{"formula": "CrNbCSi", "sg": "R3m, #160", "xc": "MACE-MPA-0 (machine-learned potential)", "unit cell volume (hexagonal axes) [Å³]": 149.4, "number of formula units Z": 3, "volume per atom [Å³]": 12.45}
{"formula": "BaAlSi5O2N7", "sg": "P1, #1", "xc": "r2SCAN", "unit cell volume [Å³]": 195.7, "number of atoms in the cell": 16}
{"formula": "black phosphorus (P)", "xc": "r2SCAN+D3(BJ)", "unit cell volume [Å³]": 155.4, "number of atoms in the cell": 8}
{"formula": "AgGa3As2Te2", "sg": "P-4m2, #115", "xc": "SCAN+rVV10", "unit cell volume (8 atoms) [Å³]": 208.4}
{"formula": "Mn2Rh4SnGe", "sg": "P4/mmm, #123", "xc": "r2SCAN", "unit cell volume [Å³]": 116.2, "number of formula units Z": 1, "volume per atom [Å³]": 14.52}
{"formula": "Cs2Ni3In5", "sg": "R-3m, #166", "xc": "r2SCAN+rVV10", "unit cell volume (hexagonal axes) [Å³]": 1024, "number of formula units Z": 3}
{"formula": "silver(I) tungstate", "sg": "Pbam, #55", "xc": "r2SCAN+rVV10", "unit cell volume [Å³]": 179.9, "number of formula units Z": 2}
{"formula": "Ca3SnO4", "sg": "R-3m, #166", "xc": "r2SCAN", "unit cell volume (hexagonal axes, Z = 3) [Å³]": 358.3}
{"formula": "Cd5HgSe2Te4", "sg": "P3m1, #156", "xc": "PBEsol", "unit cell volume [Å³]": 386.3, "number of formula units Z": 1, "volume per atom [Å³]": 32.19}
{"formula": "Mn2AuN", "sg": "P2_1/m, #11", "xc": "r2SCAN", "unit cell volume (Z = 2) [Å³]": 104.1, "volume per atom [Å³]": 13.01}
{"formula": "RbNa2YI6", "sg": "C2, #5", "xc": "r2SCAN+rVV10", "unit cell volume (20 atoms) [Å³]": 815.0}
{"formula": "cesium dichlorobromide", "sg": "R-3m, #166", "xc": "OFR2", "unit cell volume (hexagonal axes, 12 atoms) [Å³]": 379.6}